{"formula": "K(NH3)2NH2", "sg": "C2221", "xc": "r²SCAN+rVV10", "1D u_rms(K) at 0 K [Å]": 0.066, "1D u_rms(N) at 0 K [Å]": 0.087, "1D u_rms(H) at 0 K [Å]": 0.165}
{"formula": "In7S10", "sg": "R32", "xc": "r²SCAN+rVV10", "1D u_rms(In) at 0 K [Å]": 0.044, "1D u_rms(S) at 0 K [Å]": 0.058}
{"formula": "Ag3TiF7", "sg": "R3m", "xc": "DFT (r2SCAN)", "1D u_rms(Ag) at 0 K [Å]": 0.046, "1D u_rms(Ti) at 0 K [Å]": 0.041, "1D u_rms(F) at 0 K [Å]": 0.067}
{"formula": "Pt2Sc2O7", "sg": "Fd-3m", "xc": "DFT (r2SCAN)", "1D u_rms(Pt) at 0 K [Å]": 0.023, "1D u_rms(Sc) at 0 K [Å]": 0.043, "1D u_rms(O) at 0 K [Å]": 0.050}
{"formula": "BaCO3", "sg": "C2/c", "xc": "DFT (r2SCAN)", "1D u_rms(Ba) at 0 K [Å]": 0.039, "1D u_rms(C) at 0 K [Å]": 0.056, "1D u_rms(O) at 0 K [Å]": 0.071}
{"formula": "Ba2Cu(OH)6", "sg": "P21/c", "xc": "DFT (r2SCAN)", "1D u_rms(Ba) at 0 K [Å]": 0.039, "1D u_rms(Cu) at 0 K [Å]": 0.045, "1D u_rms(O) at 0 K [Å]": 0.068, "1D u_rms(H) at 0 K [Å]": 0.135}
{"formula": "Ti2Ni2AlSb", "sg": "I-42d", "xc": "DFT (r2SCAN)", "1D u_rms(Ti) at 0 K [Å]": 0.041, "1D u_rms(Ni) at 0 K [Å]": 0.039, "1D u_rms(Al) at 0 K [Å]": 0.048, "1D u_rms(Sb) at 0 K [Å]": 0.032}
{"formula": "Sr2CuGaO3S", "sg": "P4/nmm", "xc": "DFT (r2SCAN)", "1D u_rms(Sr) at 0 K [Å]": 0.039, "1D u_rms(Cu) at 0 K [Å]": 0.055, "1D u_rms(Ga) at 0 K [Å]": 0.036, "1D u_rms(O) at 0 K [Å]": 0.059, "1D u_rms(S) at 0 K [Å]": 0.051}